Calculated properties

Formula, Symmetry, Case, Theory, Remark, Binding energy for La_Hf[+] + Y_Hf[0] → (La_Hf–Y_Hf)[+] (positive = bound) [eV]
ordered Hf0.5Zr0.5O2, "Pc, No. 7", "La on the Hf site next to Y on the Hf site, an ordered alloy", r2SCAN, the host may rearrange around La_Hf–Y_Hf(+1); the host may rearrange around La_Hf(+1), 0.33